EuSnSbO$_{6}$ (P312) / r²SCAN / volume of the unit cell: 121.9 Å³ / number of formula units Z: 1
TiMoSeTe3 (P3m1) / r2SCAN+rVV10 / unit cell volume (Z = 1): 151.9 Å³
Mg$_{2}$RuH$_{6}$ (Fm$\bar{3}$m) / r2SCAN+rVV10 / volume of the conventional unit cell: 285.8 Å³ / number of formula units Z: 4
NaRh$_{3}$Mn$_{2}$O$_{8}$ (R3m) / PBE+U / volume of the unit cell (hexagonal axes, Z = 3): 501.9 Å³
chalcopyrite ZnGeAs2 (I-42d) / r²SCAN / cell volume V (Z = 4): 360.7 Å³ / volume per atom: 22.55 Å³
KSbS$_{2}$ (Fdd2) / HSE06+D3 / cell volume V: 823.4 Å³ / number of formula units Z: 8 / volume per atom: 25.73 Å³
SiGeO$_{4}$ (P2$_{1}$/c) / r²SCAN / volume of the unit cell: 102.6 Å³ / number of formula units Z: 2
Sc$_{2}$S (P4/nmm) / r2SCAN+rVV10 / unit cell volume (Z = 2): 122.5 Å³
CaMg6Cu6 (Immm) / r²SCAN / conventional cell volume (26 atoms): 433.9 Å³ / volume per atom: 16.69 Å³
In$_{3}$AlP$_{2}$As$_{2}$ (Amm2) / PET-MAD-S 1.6 (machine-learned potential) / conventional cell volume: 410.0 Å³ / number of formula units Z: 2
TiTaN (P4/nmm) / GGA-PBEsol / unit-cell volume (Z = 2): 74.49 Å³
K$_{2}$Li$_{4}$SbAs (Pmm2) / GGA-PBEsol / cell volume: 199.7 Å³ / number of formula units Z: 1
LuYAsSb (R3m) / r²SCAN / conventional cell volume (hexagonal axes): 315.0 Å³ / number of formula units Z: 3 / volume per atom: 26.25 Å³
NbPt3S8 (C2/m) / r2SCAN+rVV10 / unit cell volume: 466.9 Å³ / number of atoms in the cell: 24
Hf2MoN3 (P-3m1) / r²SCAN / volume of the conventional unit cell (Z = 1): 66.50 Å³ / volume per atom: 11.08 Å³
CsCl-type TaW / EAM (force field) / cell volume V (2 atoms): 33.55 Å³ / volume per atom: 16.77 Å³
CaMgC$_{2}$N$_{4}$ (R$\bar{3}$m) / mBEEF / volume of the unit cell (hexagonal axes): 309.6 Å³ / number of formula units Z: 3
CuBr$_{2}$·4H$_{2}$O (P2$_{1}$/c) / r2SCAN+U+rVV10 / conventional cell volume (30 atoms): 332.1 Å³
Li3Ge (Fm-3m) / GGA-PBEsol (remark: doubtful) / conventional cell volume: 238.7 Å³ / number of formula units Z: 4
Si (Ia-3) / r²SCAN / unit cell volume (16 atoms): 293.1 Å³
Al2InGaO6 (P-6m2) / MACE-MPA-0+D3(BJ) (machine-learned potential) / volume of the conventional unit cell: 110.3 Å³ / number of formula units Z: 1
SrCaGd$_{2}$O$_{5}$ (Cmcm) / GGA-PBE / conventional cell volume: 558.0 Å³ / number of formula units Z: 4
WCoNi$_{6}$ (P4/mmm) / PET-OMat-S (machine-learned potential) / cell volume V: 91.27 Å³ / number of formula units Z: 1 / volume per atom: 11.41 Å³
Mg2ZnCdSe4 (I-4) / GGA-PBEsol / unit-cell volume: 409.9 Å³ / number of formula units Z: 2 / volume per atom: 25.62 Å³